According to PBEsol, Al substituting for Ge (site 5 of 5) in GeC (germanium carbide) (space group P3m1) (1 of 15 replaced) has a substitution energy of 0.27 eV.

At the r²SCAN level, LuScIn (space group P63/mmc) shows a magnetisation of 0.12 T and a spin polarisation at Fermi level of 65 %.

At the r²SCAN+rVV10 level, RbTlMgCl6 (space group P312) shows a field gradient Vzz (Rb) of -2.58 ×10²¹ V/m², a field gradient's asymmetry (Rb) of 0.00, a quadrupole coupling size (Rb) of 8.32 MHz, a highest NQR line (Rb) of 4.16 MHz, a field gradient Vzz (Tl) of 1.19 ×10²¹ V/m² and a field gradient's asymmetry (Tl) of 0.00.

According to r²SCAN+U, CsNiPdF5 (space group Imma) (calculated at 300 K) has a median free path (heat carriers) of 1.1 nm, a median speed (heat carriers) of 1.6 km/s and a median lifetime (heat carriers) of 0.74 ps.

At the r²SCAN shifted to the HSE06 gap level, Cu3Mo2O10 (space group P21/c) shows a refractive index at long wavelengths of 2.66, an electronic permittivity of 7.07, a refractive index at 589 nm of 2.33, a birefringence at long wavelengths of 0.600, a birefringence at 589 nm of 0.324 and an onset of direct absorption at 1 per μm of 1.34 eV.

According to r²SCAN, LaIrSn (10-10) (space group P-62m) has a surface energy of 1.14 J/m2.

According to r²SCAN, MnGa (space group P213) (15 GPa) has a volume of 12.9 Å³/atom.

According to r²SCAN, Ca2CuAl4Ge2 (space group I4/mmm) has a unscreened plasma energy of free electrons of 3.84 eV, a least unscreened plasma energy over polarisations of 2.62 eV, a lowest plasmon of 14.67 eV, a sunlight absorbed by an opaque piece of 50 %, a daylight through a 10 nm film of 19 % and a width of hyperbolic range of 0.00 eV.